First-principles data

optB88-vdW gives BaMn₂Sb₂ (I4/mmm, #139) a volume of the unit cell (Z = 2) of 268.1 Å³.